Simulation summary

| Formula | Symmetry | System | Theory | Remark | Average electron effective mass [m₀] |
|---|---|---|---|---|---|
| α-MnMoO4-type chromium orthovanadate | C2/m | - | r²SCAN+U | - | 8.40 |
| GeBi2Te4 | R-3m | -3.6% [11-20] uniaxial strain | rVV10 | doubtful | 0.12 |
| trigonal selenium | - | sheared by +3% between the [11-20] and [0001] axes | HSE06+D3 | - | 0.35 |
| SnBaK2I6 | R3 | 2 GPa | PBEsol | doubtful | 1.50 |
| LuBrI2 | P21/m | - | vdW-DF-cx | doubtful: it relaxed to a cell whose proportions differ from the given one's by over 8% | 0.84 |
| CrTlNa2F8 | Cmmm | - | r²SCAN+U | - | 1.10 |
| C9H3Cl2NO2S | C2/c | 4.5 GPa | HSE06+D3 | - | 2.61 |
| Sc2CaTe4 | I422 | - | r2SCAN | - | 1.02 |